{"compound": "amorphous Si36.1B5.9O12.2N45.9", "method": "r²SCAN+rVV10", "remark": "a learned potential made the glass", "density [g/cm³]": 2.893, "Young's modulus [GPa]": 215.523, "mean coordination of the cations": 3.876, "mean bond length [Å]": 1.694, "formation energy [eV/atom]": -1.364}
{"compound": "Cr5Co7Ga4", "space_group": "P-43m, no. 215", "method": "DFT (r2SCAN)", "density [g/cm³]": 8.47, "cohesive energy [eV/atom]": 3.91, "states at Fermi level [per eV per atom]": 0.59}
{"compound": "Zn5Ga9Ge5BN20", "space_group": "I-4, no. 82", "method": "DFT (r2SCAN)", "density [g/cm³]": 6.07, "energy above competing phases [meV/atom]": 55, "cohesive energy [eV/atom]": 4.33}
{"compound": "Pd2AgCu3", "space_group": "I4/mmm", "system": "I4/mmm order with 67% unlike pairs", "method": "DFT (r2SCAN)", "density [g/cm³]": 10.45, "mean distance to the nearest neighbour [Å]": 2.594, "lattice constant a [Å]": 4.258, "lattice constant c [Å]": 17.93}
{"compound": "amorphous Zn27.6W7.5Mg3.8Ga2.9O58.2", "method": "r²SCAN+rVV10", "remark": "a learned potential made the glass", "density [g/cm³]": 5.784, "Young's modulus [GPa]": 75.8, "mean coordination of the cations": 4.48, "mean bond length [Å]": 1.954, "formation energy [eV/atom]": -1.91}
{"compound": "Ni2O", "space_group": "Imma, no. 74", "method": "r²SCAN+U", "density [g/cm³]": 6.84, "states at Fermi level [per eV per atom]": 0.25}
{"compound": "orthorhombic LaInO3", "space_group": "Pnma, no. 62", "method": "DFT (r2SCAN)", "density [g/cm³]": 7.12, "energy above competing phases [meV/atom]": -31, "cohesive energy [eV/atom]": 5.76}
{"compound": "PtTe5", "space_group": "Cmmm, no. 65", "method": "r²SCAN+rVV10", "remark": "elastically unstable", "density [g/cm³]": 7.70}